First-principles data

r2SCAN+rVV10 run on Cr(110) (Im-3m)/Fe(110) (Im-3m) interface finished: W_sep = 5.65 J/m^2, shortest interfacial contact distance = 2.52 Å, junction contact potential = 0.00956 eV
r2SCAN+rVV10 run on Ag2ZnSnS4(001) (I-42m)/WO3(001) (P4/nmm) interface finished: W_sep = 0.35 J/m^2, shortest interfacial contact distance = 2.29 Å, interface dipole barrier = -1.33 eV